r2SCAN+rVV10 run on AuAlSe2 (space group P42/m) finished: unit cell volume (8 atoms) = 219.8 Å³
PET-OMat-S+D3(BJ) (machine-learned potential) run on disilicon hexaiodide (space group No. 148) finished: volume of the conventional unit cell (hexagonal axes, 24 atoms) = 973.8 Å³
DFT (LDA) run on IrRhAl2 (space group Fm-3m) finished: conventional cell volume = 208.9 Å³, number of formula units Z = 4
DFT-PBEsol run on Cu2TiHf3 (space group No. 38) finished: conventional cell volume = 208.5 Å³, number of formula units Z = 2
DFT-r2SCAN run on CoTi4Se8 (space group C2/m) finished: unit cell volume (Z = 2) = 531.7 Å³
DFT-PBEsol run on La-326 (space group No. 139) finished: cell volume (Z = 2) = 294.0 Å³
PET-OMat-S (machine-learned potential) run on BiCuPd5 (space group No. 123) finished: unit cell volume (7 atoms) = 121.0 Å³
DFT-r2SCAN run on W4Si8O27 (space group P4) finished: unit cell volume = 597.9 Å³, number of atoms in the cell = 39, volume per atom = 15.33 Å³
DFT (LDA) run on Fe3Ge (space group Fm-3m) finished: volume of the conventional unit cell (Z = 4) = 173.8 Å³
r2SCAN+D3(BJ) run on Pt4TaSe8Te2 (space group No. 156) finished: unit cell volume = 337.7 Å³, number of atoms in the cell = 15
r2SCAN+rVV10 run on BiSc2Se5 (space group C2/m) finished: cell volume V = 832.0 Å³, number of formula units Z = 4
PET-MAD-S 1.6 (machine-learned potential) run on Al3GaSb2As2 (space group No. 6) finished: cell volume V (8 atoms) = 208.1 Å³
HSEsol run on ZnNbTiHf (space group No. 99) finished: unit cell volume = 69.76 Å³, number of atoms in the cell = 4, volume per atom = 17.44 Å³
r2SCAN+D4 run on imiterite HgAg2S2 finished: unit cell volume = 203.7 Å³, number of formula units Z = 2
PET-OMat-S (machine-learned potential) run on InTi3 (space group No. 139) finished: unit cell volume (Z = 2) = 145.3 Å³
DFT-r2SCAN run on Pd3CoSc4 (space group No. 123) finished: volume of the conventional unit cell (Z = 1) = 138.6 Å³, volume per atom = 17.33 Å³
r2SCAN+rVV10 run on CNCl (space group Pmmn) finished: unit-cell volume = 114.4 Å³, number of formula units Z = 2, volume per atom = 19.06 Å³
DFT-r2SCAN run on SO3 (space group Cc) finished: unit-cell volume (16 atoms) = 222.6 Å³
r2SCAN+rVV10 run on Mo3Hg2I8 (space group No. 2) finished: unit cell volume (26 atoms) = 923.0 Å³, volume per atom = 35.50 Å³
DFT-HSE06 run on Lu4Li4K2O9 (space group No. 12) finished: unit cell volume = 487.9 Å³, number of formula units Z = 2
DFT-r2SCAN run on RhCo2Y5 (space group No. 140) finished: cell volume (32 atoms) = 736.6 Å³
DFT-r2SCAN run on ZnNb (space group No. 123) finished: unit-cell volume = 31.74 Å³, number of formula units Z = 1, volume per atom = 15.87 Å³
MACE-MPA-0 (machine-learned potential) run on WMo2 (space group Fmmm) finished: unit-cell volume (Z = 4) = 189.6 Å³
rVV10 run on C10H18Br2N4S2Sn (space group No. 2) (remark: doubtful: the cell isn't fully relaxed) finished: cell volume V = 416.8 Å³, number of formula units Z = 1
DFT-r2SCAN run on Heusler Ru2AlTi finished: unit cell volume = 222.2 Å³, number of formula units Z = 4, volume per atom = 13.89 Å³
DFT-r2SCAN run on Hf5Cd2N4 (space group No. 194) finished: unit cell volume (22 atoms) = 313.9 Å³
DFT-r2SCAN run on Sc6IrZn3 (space group P21/m) finished: cell volume = 384.0 Å³, number of atoms in the cell = 20, volume per atom = 19.20 Å³
DFT-r2SCAN run on InGa3O6 (space group P-1) finished: volume of the conventional unit cell = 227.4 Å³, number of formula units Z = 2
SevenNet-l3i5 (machine-learned potential) run on Mn2PbF6 (space group No. 162) finished: unit cell volume (Z = 1) = 145.5 Å³
r2SCAN+rVV10 run on Ta4C2PCl (space group No. 166) finished: conventional cell volume (hexagonal axes) = 684.5 Å³, number of atoms in the cell = 48, volume per atom = 14.26 Å³
DFT-r2SCAN run on Re4FeAlB2 (space group P-6m2) finished: volume of the conventional unit cell = 99.04 Å³, number of atoms in the cell = 8
HSE06+D3 run on zinc-blende GaSb (space group F-43m) finished: volume of the unit cell (Z = 4) = 221.2 Å³